ThCs2I6 (space group Fm-3m, #225) by HSE06 → theoretical direct gap Eg^dir 3.83 eV, theoretical energy gap including spin-orbit interaction 3.56 eV, theoretical smallest direct gap including spin–orbit coupling (SOC) 3.56 eV
Bi2AgO4 (space group P4/ncc, #130) by r2SCAN → Vzz(Ag) 10.1 ×10²¹ V/m², EFG asymmetry (Ag) 0.00, Vzz(Bi) -60.8 ×10²¹ V/m², EFG asymmetry (Bi) 0.47, magnitude of the Bi quadrupole coupling constant 620 MHz, highest nuclear quadrupole resonance frequency of bismuth 102 MHz
MgS (space group F-43m, #216), Sc substitutional on Mg by HSE06 (remark: further charges may be stable) → (0/+1) thermodynamic transition level above the valence band edge 3.85 eV, (0/+1) thermodynamic transition level below the conduction band edge 0.68 eV
Au3Na2CsBr6 (space group C2/m, #12) by r2SCAN → CBM effective mass 0.41 mₑ
SnCrSeF2 (space group P4/mmm, #123) by r2SCAN → ρλ along the worst axis 78.1 ×10⁻¹⁶ Ω m², degree of spin polarization of the current 99 %
Pt8MgCa3 (space group R3m, #160) by r2SCAN → real part of the relative permittivity at 633 nm -6.3, imaginary part of the dielectric function at 633 nm 18
P-3m1 MgCl2(0001) on R-3 MgPSe3(0001) by r2SCAN+rVV10 → work of separation 0.213 J/m2, closest atomic contact across the interface 3.84 Å, interface dipole Δ -0.0248 eV
ordered SiTe1.5S0.5 (space group Cm, #8) by GW (G0W0 from r2SCAN) → theoretical VBM–CBM gap 1.9 eV
Al2BaSb2O7 (space group R32, #155), electrons as charge carriers by r2SCAN with spin–orbit coupling → max. power factor/τ (T = 300 K) 15 ×10¹⁰ W/(m K² s), max. power factor/τ (T = 600 K) 28 ×10¹⁰ W/(m K² s), max. power factor/τ (T = 900 K) 39 ×10¹⁰ W/(m K² s)
In2CaO4 (space group Fd-3m, #227), Mg substitutional on In, in the growth that favours it most by r2SCAN with HSE06 band edges (remark: further charges may be stable) → charge-state +1 formation energy (EF at the VB maximum) 2.30 eV, charge-state 0 formation energy (EF at the VB maximum) 1.91 eV, charge-state -1 formation energy (EF at the VB maximum) 3.10 eV
MgZr4 (space group I4/m) by r2SCAN → number of interstitial electrons per formula unit 0.06
TlPrMo2O8 (space group P4/nnc) by r2SCAN → bulk modulus K 51 GPa
palmierite-type V2Sr3O8 by r2SCAN, of the electrons alone, at long wavelengths → double refraction 0.012, refractive index 1.895
MgLu2HfO6 (space group R3) by PBEsol → density ρ 8.743 g cm⁻³, mean nearest-neighbour (NN) spacing 2.078 Å, cell length a 5.456 Å, cell parameter along the c axis 14.34 Å, mean distance between the lutetium site and the 6 closest atoms 2.231 Å
WScN3 (space group P21/m, #11) by r2SCAN → phonon cutoff frequency 1019 cm^-1, maximum longitudinal phonon frequency at the Gamma point 1019 cm^-1, phonon band centre 414 cm^-1, Debye temp. (from avg. phonon frequency) 795 K, largest phonon band gap 0 cm^-1, E_ZPE 77.0 meV atom⁻¹
γ-CuBr by r2SCAN+rVV10 → density ρ 5.38 g cm⁻³, energy above the lowest-energy combination of other phases 52 meV atom⁻¹, cohesive energy per atom 3.11 eV/atom [expt.: density 5.05 g/cm³, cohesive energy 2.9 eV per atom]
CaGeO3 wollastonite (space group P-1), Sr substituting for Ca (site 3 of 3), 1 in 6 by r2SCAN → cell length a 7.315 Å, b-axis length 7.587 Å, cell parameter along the c axis 8.143 Å, mean dopant–neighbour distance over the 6 closest atoms 2.536 Å, lattice volume change on a per-atom basis 1.003 %
CuPdTa3 (space group I4mm, #107) by r2SCAN → magnitude of the Cu quadrupole coupling constant 2.38 MHz, highest nuclear quadrupole resonance frequency of copper 1.19 MHz
H2Sn2SOI2 (space group Cm, #8) by HSE06 → theoretical VBM–CBM gap 2.4 eV
HgCdSTe (space group P3m1, #156), +1% biaxial strain in the (11-20) plane by PBEsol → cell volume per atom 30 Å³/atom
Ru2MnTa3 (space group Cmmm, #65) by r2SCAN → local magnetic moment on Mn 1.23 Bohr magnetons
melt-quenched amorphous (ZrO2)0.837(Al2O3)0.163 by r2SCAN+rVV10 (remark: a learned potential made the glass) → density ρ 4.970 g cm⁻³, elastic modulus 134.678 GPa, average cation coordination number 5.944, average distance between bonded atoms 2.061 Å, energy of formation ΔEf -3.536 eV/atom
beta-Cr2N, +3% uniaxial strain along [1-100], other dimensions held by r2SCAN-L → density of states within about 0.2 eV of the Fermi energy 1.111 states/eV per atom, elastic strain energy 11.65 meV atom⁻¹, uniaxial stress (tension positive) 13.10 GPa
Ca7H12Br2 (space group P-6, #174) by r2SCAN shifted to the HSE06 gap → photon energy hν at the 1 per micron onset of direct absorption 4.92 eV, theoretical absorption edge offset above Eg 0.26 eV, photon energy hν at the 10 per micron onset of direct absorption 5.11 eV, direct optical absorption coefficient α at λ = 589 nm 0.00 per μm, ideal solar cell efficiency for a 0.5 μm thick absorber with direct absorption only 0.0 %
AuNb (space group P4/mmm, #123) by MACE-MPA-0 (machine-learned potential) → single-crystal elastic constant C44 104.6 GPa, Poisson's ratio from the Hill-averaged bulk and shear moduli 0.352, longitudinal wave velocity of the polycrystalline aggregate 4.607 km/s, polycrystalline transverse sound velocity 2.201 km/s, θD from the mean sound velocity 283.2 K
RuSr2Na3O6 (space group C2/m, #12) by r2SCAN → conduction-band density-of-states effective mass 12 mₑ, effective density of states in the conduction band at 300 K 9.9e+20 cm⁻³, energy separation to the next conduction band of the same spin 0.00 eV, valence-band hole effective mass 7.0 mₑ, hole DOS effective mass 8.9 mₑ, valence band effective density of states Nv at 300 K 6.6e+20 cm⁻³
Mg8ZnIn2 (space group Immm) by r2SCAN → volume-normalised absorption cross-section of a small spherical particle in water over 400–700 nm 6.2 μm²/μm³, volume-normalised absorption cross-section of a small spherical particle in water over 700–1350 nm 2.4 μm²/μm³
Ga3Cu3SiSe8 (space group P-4, #81) by r2SCAN → formation energy per atom -0.6 eV/atom
SrBAsO5 (space group P31, #144) by DD-RSH-CAM with spin-orbit coupling → theoretical energy by which the lowest direct gap exceeds the band gap with the DD-RSH-CAM functional 0.02 eV
GaCuTeSe (space group Cc, #9), vacant Te site by r2SCAN+rVV10 with HSE06 band edges (remark: further charges may be stable) → (0/+2) thermodynamic transition level above the valence band edge 0.03 eV, (0/+2) thermodynamic transition level below the conduction band edge 1.33 eV, (-2/0) thermodynamic transition level above the valence band edge 0.88 eV, (-2/0) thermodynamic transition level below the conduction band edge 0.47 eV
Al9Ni2Ca (space group I41/amd, #141) by r2SCAN → interband ε2 at 3 eV 16, interband ε2 at 5 eV 6.5
cubic BaZrO3 (100)/tetragonal Ba3In2O6 (001) stack by r2SCAN+rVV10 → work of separation 2.68 J/m2, closest atomic contact across the interface 2.07 Å, interface dipole Δ 0.873 eV